Simulation summary

Task: estimate the HSE06 result for Cu2 S1 Se2 Sn1 [Cc].
Answer: calculated minimum vertical gap between the valence and conduction bands 0.29 eV

Q: What does HSE06 give for B3 Lu1 O6 [P6_3/mmc]?
A: The calculated minimum vertical gap between the valence and conduction bands is 5.93 eV, the calculated SOC-corrected band gap is 5.93 eV and the mass density is 3.32 g cm⁻³.

Task: estimate the HSE06 result for C10H12N6O [C2/c].
Answer: calculated minimum vertical gap between the valence and conduction bands 2.58 eV and calculated SOC-corrected band gap 2.58 eV

Task: estimate the BLYP result for K3 Na1 Se8 Sn3 [P4/nbm].
Answer: calculated minimum vertical gap between the valence and conduction bands 1.28 eV